BaSrZnAs2 (Cmc21) / r2SCAN+rVV10 shifted to the HSE06 gap / refractive index n (λ → ∞): 3.05 / ε<sub>inf</sub>: 9.30 / index of refraction n for 589 nm light: 3.60 / Δn (long-wavelength limit): 0.031 / Δn(589 nm): 0.153 / direct absorption onset at α = 1 μm⁻¹: 1.34 eV
ordered Mg<sub>0.25</sub>Hg<sub>0.25</sub>Zn<sub>0.5</sub>S (I-42m) / r2SCAN shifted to the HSE06 gap / refractive index n (λ → ∞): 2.31 / ε<sub>inf</sub>: 5.35 / index of refraction n for 589 nm light: 2.45 / Δn (long-wavelength limit): 0.003 / Δn(589 nm): 0.002 / direct absorption onset at α = 1 μm⁻¹: 2.71 eV
LiSr<sub>3</sub>Be<sub>3</sub>B<sub>3</sub>O<sub>9</sub>F<sub>4</sub> (R3m) / r2SCAN shifted to the HSE06 gap / refractive index n (λ → ∞): 1.57 / ε<sub>inf</sub>: 2.46 / index of refraction n for 589 nm light: 1.58 / Δn (long-wavelength limit): 0.041 / Δn(589 nm): 0.042 / ν<sub>d</sub>: 81
Cu<sub>2</sub>O<sub>7</sub>Se<sub>2</sub> (Pba2) / r2SCAN+rVV10 shifted to the HSE06 gap / refractive index n (λ → ∞): 2.58 / ε<sub>inf</sub>: 6.64 / index of refraction n for 589 nm light: 2.91 / Δn (long-wavelength limit): 0.484 / Δn(589 nm): 0.538 / direct absorption onset at α = 1 μm⁻¹: 1.64 eV
LaAu<sub>3</sub>(CN)<sub>6</sub>·3H<sub>2</sub>O (P6<sub>3</sub>/mcm) / r2SCAN+rVV10 shifted to the HSE06 gap / refractive index n (λ → ∞): 2.04 / ε<sub>inf</sub>: 4.16 / index of refraction n for 589 nm light: 2.28 / Δn (long-wavelength limit): 0.038 / Δn(589 nm): 0.223 / direct absorption onset at α = 1 μm⁻¹: 2.35 eV
GaInMgSe<sub>4</sub> (I-4) / r2SCAN+rVV10 shifted to the HSE06 gap / refractive index n (λ → ∞): 2.48 / ε<sub>inf</sub>: 6.15 / index of refraction n for 589 nm light: 2.68 / Δn (long-wavelength limit): 0.012 / Δn(589 nm): 0.017 / direct absorption onset at α = 1 μm⁻¹: 2.54 eV
VHgSbCl<sub>6</sub> (P312) / r2SCAN+U+rVV10 shifted to the HSE06 gap / refractive index n (λ → ∞): 2.05 / ε<sub>inf</sub>: 4.21 / index of refraction n for 589 nm light: 1.82 / Δn (long-wavelength limit): 0.099 / Δn(589 nm): 0.013 / direct absorption onset at α = 1 μm⁻¹: 1.47 eV
C14H12Ag2N2O4 (C2/c) / r2SCAN+rVV10 shifted to the HSE06 gap / refractive index n (λ → ∞): 1.84 / ε<sub>inf</sub>: 3.38 / index of refraction n for 589 nm light: 1.89 / Δn (long-wavelength limit): 0.283 / Δn(589 nm): 0.319 / ν<sub>d</sub>: 22
Na<sub>2</sub>RbSbBr<sub>6</sub> (R3) / r2SCAN shifted to the HSE06 gap + spin-orbit coupling / refractive index n (λ → ∞): 1.95 / ε<sub>inf</sub>: 3.78 / index of refraction n for 589 nm light: 2.05 / Δn (long-wavelength limit): 0.005 / Δn(589 nm): 0.011 / ν<sub>d</sub>: 12
NaSbTe<sub>2</sub> (R-3m) / r2SCAN+rVV10 shifted to the HSE06 gap / refractive index n (λ → ∞): 3.91 / ε<sub>inf</sub>: 15.3 / index of refraction n for 589 nm light: 5.55 / Δn (long-wavelength limit): 0.549 / Δn(589 nm): 1.818 / direct absorption onset at α = 1 μm⁻¹: 1.52 eV
CsAsF<sub>4</sub> (P2<sub>1</sub>) / r2SCAN shifted to the HSE06 gap / refractive index n (λ → ∞): 1.51 / ε<sub>inf</sub>: 2.27 / index of refraction n for 589 nm light: 1.52 / Δn (long-wavelength limit): 0.061 / Δn(589 nm): 0.064 / ν<sub>d</sub>: 53
BaTe<sub>3</sub>O<sub>7</sub> (P2<sub>1</sub>/c) / r2SCAN shifted to the HSE06 gap / refractive index n (λ → ∞): 2.04 / ε<sub>inf</sub>: 4.18 / index of refraction n for 589 nm light: 2.10 / Δn (long-wavelength limit): 0.097 / Δn(589 nm): 0.109 / ν<sub>d</sub>: 25